Simulation summary

Calculations on cubic Ag1 Pt1 Rh1 Sn1 (space group F-43m, #216) with r2SCAN yield a 4d-projected electron count per Rh site in the occupied bands of 8.6, a normalized first moment of the occupied Rh 4d projected density of states about E_F of -2.19 eV, a 5d-projected electron count per Pt site in the occupied bands of 9.2, a normalized first moment of the occupied Pt 5d projected density of states about E_F of -3.51 eV, a 4d-projected electron count per Ag site in the occupied bands of 9.8 and a normalized first moment of the occupied Ag 4d projected density of states about E_F of -4.93 eV. Calculations on tetragonal Al8 Pd4 Sr1 (space group I4/mmm, #139) with r2SCAN yield a 4d-projected electron count per Pd site in the occupied bands of 9.3, a normalized first moment of the occupied Pd 4d projected density of states about E_F of -4.06 eV, a 3p-projected electron count per Al site in the occupied bands of 2.2 and a normalized first moment of the occupied Al 3p projected density of states about E_F of -3.64 eV. Calculations on tetragonal Ag2 As2 Ca1 (space group I4/mmm, #139) with r2SCAN yield a 4d-projected electron count per Ag site in the occupied bands of 9.8, a normalized first moment of the occupied Ag 4d projected density of states about E_F of -5.20 eV, a 4s-projected electron count per As site in the occupied bands of 1.8, a normalized first moment of the occupied As 4s projected density of states about E_F of -11.37 eV, a 4p-projected electron count per As site in the occupied bands of 4.1 and a normalized first moment of the occupied As 4p projected density of states about E_F of -3.55 eV. With r2SCAN+U, we obtain for Na7Co2O6 (space group Cc) a 3d-projected electron count per Co site in the occupied bands of 7.0, a mean energy of the filled cobalt 3d states measured from the valence band edge of -4.24 eV, a 2p-projected electron count per O site in the occupied bands of 5.3 and a mean energy of the filled oxygen 2p states measured from the valence band edge of -2.72 eV. Calculations on CsCl-type PuRu with r2SCAN yield a 6d-projected electron count per Pu site in the occupied bands of 2.4, a normalized first moment of the occupied Pu 6d projected density of states about E_F of -2.63 eV, a 5f-projected electron count per Pu site in the occupied bands of 5.2, a normalized first moment of the occupied Pu 5f projected density of states about E_F of -1.40 eV, a 4d-projected electron count per Ru site in the occupied bands of 7.2 and a normalized first moment of the occupied Ru 4d projected density of states about E_F of -2.39 eV. Calculations on Ba2CuSb3 (space group Fmmm) with r2SCAN+rVV10 yield a 5p-projected electron count per Sb site in the occupied bands of 4.1 and a normalized first moment of the occupied Sb 5p projected density of states about E_F of -2.45 eV. With r2SCAN+U, we obtain for cubic Ba2 Mn1 O6 Po1 (space group Fm-3m, #225) a 2p-projected electron count per O site in the occupied bands of 5.1 and a mean energy of the filled oxygen 2p states measured from the valence band edge of -2.76 eV. With r2SCAN+rVV10, we obtain for tetragonal Ga2 In1 Te4 (space group I-42m, #121) a 5s-projected electron count per Te site in the occupied bands of 1.7, a normalized first moment of the occupied Te 5s projected density of states about E_F of -12.28 eV, a 5p-projected electron count per Te site in the occupied bands of 4.2 and a normalized first moment of the occupied Te 5p projected density of states about E_F of -3.84 eV. With r2SCAN, we obtain for BaPd2Zn9 (space group I41/amd) a 5p-projected electron count per Ba site in the occupied bands of 6.0, a normalized first moment of the occupied Ba 5p projected density of states about E_F of -13.42 eV, a 4d-projected electron count per Pd site in the occupied bands of 9.6, a normalized first moment of the occupied Pd 4d projected density of states about E_F of -3.36 eV, a 3d-projected electron count per Zn site in the occupied bands of 10 and a normalized first moment of the occupied Zn 3d projected density of states about E_F of -7.46 eV. Calculations on triclinic Al2 Ga2 Zn3 (space group P-1, #2) with r2SCAN yield a 3p-projected electron count per Al site in the occupied bands of 2.5 and a normalized first moment of the occupied Al 3p projected density of states about E_F of -4.15 eV. Calculations on C16H10ClNO2 (space group P-1) with r2SCAN+rVV10 yield a 2p-projected electron count per N site in the occupied bands of 3.6, a mean energy of the filled nitrogen 2p states measured from the valence band edge of -3.50 eV, a 3p-projected electron count per Cl site in the occupied bands of 5.0 and a mean energy of the filled chlorine 3p states measured from the valence band edge of -3.07 eV. With r2SCAN, we obtain for orthorhombic Au1 In1 S3 Zr1 (space group Cmcm, #63) a 5d-projected electron count per Au site in the occupied bands of 9.6, a mean energy of the filled gold 5d states measured from the valence band edge of -4.11 eV, a 5s-projected electron count per In site in the occupied bands of 1.4, a mean energy of the filled indium 5s states measured from the valence band edge of -4.38 eV, a 5p-projected electron count per In site in the occupied bands of 1.4 and a 4d-projected electron count per Zr site in the occupied bands of 2.6. Calculations on Ca4AuSn8 (space group Pmm2) with r2SCAN yield a 5d-projected electron count per Au site in the occupied bands of 9.7, a normalized first moment of the occupied Au 5d projected density of states about E_F of -5.05 eV, a 5s-projected electron count per Sn site in the occupied bands of 1.6, a normalized first moment of the occupied Sn 5s projected density of states about E_F of -6.99 eV, a 5p-projected electron count per Sn site in the occupied bands of 3.0 and a normalized first moment of the occupied Sn 5p projected density of states about E_F of -2.37 eV. With r2SCAN, we obtain for tetragonal Mg4 Pd5 Zr1 (space group P4/mmm, #123) a 4d-projected electron count per Zr site in the occupied bands of 3.0, a normalized first moment of the occupied Zr 4d projected density of states about E_F of -2.30 eV, a 4d-projected electron count per Pd site in the occupied bands of 9.6 and a normalized first moment of the occupied Pd 4d projected density of states about E_F of -3.40 eV. With r2SCAN, we obtain for tetragonal As2 Ba1 Fe1 Mn1 (space group I-4m2, #119) a 5p-projected electron count per Ba site in the occupied bands of 6.0, a mean energy of the filled barium 5p states measured from the valence band edge of -13.98 eV, a 3d-projected electron count per Mn site in the occupied bands of 5.6, a mean energy of the filled manganese 3d states measured from the valence band edge of -2.82 eV, a 3d-projected electron count per Fe site in the occupied bands of 6.6 and a mean energy of the filled iron 3d states measured from the valence band edge of -2.97 eV. With r2SCAN, we obtain for Ti6CoNi2 (space group Amm2) a 3d-projected electron count per Ti site in the occupied bands of 2.9, a normalized first moment of the occupied Ti 3d projected density of states about E_F of -1.80 eV, a 3d-projected electron count per Co site in the occupied bands of 7.9, a normalized first moment of the occupied Co 3d projected density of states about E_F of -2.26 eV, a 3d-projected electron count per Ni site in the occupied bands of 8.7 and a normalized first moment of the occupied Ni 3d projected density of states about E_F of -2.88 eV.